Computed values

BP [P63/mmc] by PET-MAD-S 1.6 (machine-learned potential) -> energy relative to the wurtzite structure 1419 meV/atom
cubic zinc telluride [F-43m, no. 216] by Stillinger-Weber (force field) -> energy relative to the wurtzite structure 0.00 meV/atom